DFT results

According to DFT-HSE06, AgNi2Ge in P4/mmm (remark: doubtful: it relaxed to a cell whose proportions differ from the given one's by over 8%) has a cell volume V of 52.06 Å³ and a number of formula units Z of 1. According to PET-MAD-S 1.6 (machine-learned potential), AlGaAs2 in P3m1 has a volume of the conventional unit cell of 91.57 Å³ and a number of formula units Z of 1. According to DFT-r2SCAN, Pd3Se8 in R-3 has a cell volume V (hexagonal axes) of 710.5 Å³ and a number of atoms in the cell of 33. At the DFT-PBEsol level, GaIn2ScO6 in P-6m2 shows a volume of the conventional unit cell (Z = 1) of 121.5 Å³. At the DFT-PBEsol level, Sn2MgCaP4O16 in C2/m shows a volume of the unit cell (Z = 2) of 583.0 Å³ and a volume per atom of 12.15 Å³. At the DFT-r2SCAN level, WLaB4 in Cmmm shows a unit cell volume (24 atoms) of 278.4 Å³. At the DFT-PBEsol level, SnAl5Ru6 in Cmmm shows a volume of the unit cell of 329.7 Å³ and a number of formula units Z of 2. According to DFT-r2SCAN, WCa3N3 in P6_3/m has a volume of the conventional unit cell (14 atoms) of 248.3 Å³. According to DFT-r2SCAN, BaIn6Ge2 in P4/mmm has a cell volume V of 241.8 Å³ and a number of atoms in the cell of 9. According to PBE+D3(BJ), Zr3V2S2Se8 in P3m1 has a unit cell volume of 322.4 Å³ and a number of formula units Z of 1. At the DFT-PBEsol level, SnSi2 in P3m1 shows a unit cell volume of 293.8 Å³ and a number of formula units Z of 4. According to DFT-PBEsol, hcp copper has a unit cell volume of 22.71 Å³ and a number of atoms in the cell of 2. At the r2SCAN+rVV10 level, Ni2YGe2 in I4/mmm shows a unit cell volume (Z = 2) of 157.4 Å³. According to r2SCAN+D3(BJ), Ga2Al2SSe5 in P-3m1 has a cell volume V of 213.4 Å³, a number of formula units Z of 1 and a volume per atom of 21.34 Å³. According to r2SCAN+rVV10, Nb2Ti in P2_1/m has a conventional cell volume (Z = 2) of 105.1 Å³. According to r2SCAN+rVV10, ordered GaSb0.125As0.875 in F-43m has a unit cell volume (64 atoms) of 1487 Å³ and a volume per atom of 23.23 Å³.